Computed values

Crystal, Space group, Functional, Modulus of rigidity [GPa], Young's modulus (Y) [GPa], Transverse contraction ratio, Theoretical density [g/cm^3], Incompressibility K [GPa], Universal anisotropy factor A_U, experiment
BaMgGaGe2, I-4m2, r²SCAN, 23.1, 59.7, 0.29, 5.23, 47.2, 1.2, -
Ba5Bi3, P63/mcm, r²SCAN+rVV10, 16.0, 40.0, 0.25, 6.18, 25.2, 0.68, "density = 6.31 g/cm³ (Mn5Si3 type, X-ray diffraction)"